Computed values

1. CoMnPN3 (Cm): r2SCAN+rVV10 unit cell volume 251.5 Å³, number of atoms in the cell 24